{"formula": "triclinic C13H14O4", "sg": "P-1", "xc": "r²SCAN+rVV10", "elastic tensor component C44 [GPa]": 5.2, "elastic tensor component C55 [GPa]": 4.4, "elastic tensor component C66 [GPa]": 9.5, "elastic tensor component C14 [GPa]": 1.2, "elastic tensor component C15 [GPa]": 1.5, "elastic tensor component C16 [GPa]": -1.4}
{"formula": "VRh5", "sg": "Cmmm", "xc": "r²SCAN", "elastic tensor component C11 [GPa]": 418, "elastic tensor component C12 [GPa]": 206, "elastic tensor component C13 [GPa]": 210, "elastic tensor component C22 [GPa]": 433, "elastic tensor component C23 [GPa]": 189, "elastic tensor component C33 [GPa]": 426}
{"formula": "orthorhombic HfNbSb", "sg": "Pnma", "xc": "r²SCAN", "elastic tensor component C44 [GPa]": 74.8, "elastic tensor component C55 [GPa]": 53.6, "elastic tensor component C66 [GPa]": 109}
{"formula": "monoclinic CdZnO2", "sg": "Cm", "xc": "r²SCAN", "elastic tensor component C46 [GPa]": -1.8}
{"formula": "triclinic K4Eu2UGe4O16", "sg": "P-1", "xc": "r²SCAN", "elastic tensor component C44 [GPa]": 32.0, "elastic tensor component C55 [GPa]": 27.8, "elastic tensor component C66 [GPa]": 37.3, "elastic tensor component C14 [GPa]": -2.9, "elastic tensor component C15 [GPa]": 5.0, "elastic tensor component C16 [GPa]": 0.2}
{"formula": "orthorhombic Ba4Ru3O10", "sg": "Cmce", "xc": "r²SCAN", "elastic tensor component C44 [GPa]": 51.4, "elastic tensor component C55 [GPa]": 45.7, "elastic tensor component C66 [GPa]": 44.3}
{"formula": "tetragonal Zn4GaAl4", "sg": "I4/mmm", "xc": "r²SCAN", "elastic tensor component C11 [GPa]": 111, "elastic tensor component C12 [GPa]": 79.2, "elastic tensor component C13 [GPa]": 65.7, "elastic tensor component C33 [GPa]": 123, "elastic tensor component C44 [GPa]": 14.8, "elastic tensor component C66 [GPa]": 31.8}
{"formula": "monoclinic Cr3Nb5Se20", "sg": "Pm", "xc": "r²SCAN+rVV10", "elastic tensor component C46 [GPa]": 9.0}
{"formula": "C6H6AgClN4O4", "sg": "P-1", "xc": "r²SCAN+rVV10", "elastic tensor component C44 [GPa]": 13.1, "elastic tensor component C55 [GPa]": 12.9, "elastic tensor component C66 [GPa]": 8.3, "elastic tensor component C14 [GPa]": 1.4, "elastic tensor component C15 [GPa]": 2.5, "elastic tensor component C16 [GPa]": 0.5}
{"formula": "tetragonal Mg4Au5Sb", "sg": "P4/mmm", "xc": "r²SCAN", "elastic tensor component C11 [GPa]": 105, "elastic tensor component C12 [GPa]": 82.3, "elastic tensor component C13 [GPa]": 81.6, "elastic tensor component C33 [GPa]": 101, "elastic tensor component C66 [GPa]": 42.0}
{"formula": "orthorhombic HfNb5", "sg": "Cmmm", "xc": "r²SCAN", "elastic tensor component C44 [GPa]": 20.1, "elastic tensor component C55 [GPa]": 60.8, "elastic tensor component C66 [GPa]": 10.7}
{"formula": "cubic MgRh3B", "sg": "Pm-3m", "xc": "r²SCAN", "elastic tensor component C11 [GPa]": 414, "elastic tensor component C12 [GPa]": 85.9, "elastic tensor component C44 [GPa]": 78.1}